First-principles data

Task: estimate the r2SCAN + SOC result for WCrRhIr [Pmmm].
Answer: magnetic anisotropy constant 1.02 MJ/m³ and magnetic anisotropy energy 0.36 meV per magnetic atom

Q: What does r2SCAN + SOC give for Th$_{2}$Fe$_{17}$ [R$\bar{3}$m]?
A: The magnetic anisotropy constant is 6.90 MJ/m³, the magnetic anisotropy energy is 0.68 meV per magnetic atom, the magnetic anisotropy field is 9.4 T, the magnetic hardness parameter is 1.59, the bound on the energy product is 678 kJ/m³ and the spin magnetisation is 1.85 T.
When it is measured, the saturation moment per atom is 1.57 μB (Th2Zn17 type, 0 K).